NbTa5C3 in P31m was studied in r2SCAN meta-GGA, where its density equals 13.77 g/cm³, its energy above competing phases equals 1 meV/atom, its cohesive energy equals 8.35 eV/atom and its states at Fermi level equals 0.22 per eV per atom.